{"formula": "Sr2Pb2CuFeO6", "sg": "Pmc21", "xc": "r2SCAN", "T_N [K]": 390, "T_ord (mean field) [K]": 771, "Weiss temperature [K]": -709}
{"formula": "BiRuO4", "sg": "C2/c, No. 15", "xc": "r2SCAN", "T_N [K]": 292, "T_ord (mean field) [K]": 417, "Weiss temperature [K]": -475, "magnon bandwidth [meV]": 98, "maximum magnon velocity [km/s]": 44, "minimum spin-wave velocity [km/s]": 26}